When Ti₉O₁₇ (001) (P-1) (terminated by O over Ti₂O, from the bulk band edges) is calculated with r²SCAN+U, the E_vac − E_CBM is 3.53 eV.
When LaBiO₄ (010) (C2/c) (terminated by 2 O over La, from the bulk band edges) is calculated with r2SCAN, the E_vac − E_CBM is 5.94 eV.
We ran PBEsol on a neutral oxygen vacancy (next to 1 U) in a sheet of UB₂O₆ (calculated in a cell of 27 atoms) (remark: doubtful) and found that its E_vac − E_CBM is 5.29 eV.
When the (0001) surface of MoSeS (P-3m1) (ending in Se over Mo, from the bulk band edges) is calculated with r²SCAN+rVV10, the E_vac − E_CBM is 4.01 eV.
When the (01-1) surface of Ca4HfN4 (P-1) (ending in Ca over N, from the bulk band edges) is calculated with r2SCAN, the E_vac − E_CBM is 0.83 eV.
When the (11-20) surface of Mg2CdZnO4 (P3m1) (5.0 Å film) is calculated with HSE06, the E_vac − E_CBM is 3.26 eV.
We ran r2SCAN on the (100) surface of orthorhombic Ba2SiO4 (Pnma) (ending in Ba over 3 O, Si and BaO, from the bulk band edges) and found that its E_vac − E_CBM is -0.10 eV.
When LaInO₃ (21-30) (P6₃cm) (terminated by In₀.₅O (out of LaInO₃) over half a layer of O, LaIn₀.₅O (out of LaInO), half a layer of O and LaInO₃, from the bulk band edges) is calculated with r2SCAN, the E_vac − E_CBM is 3.04 eV.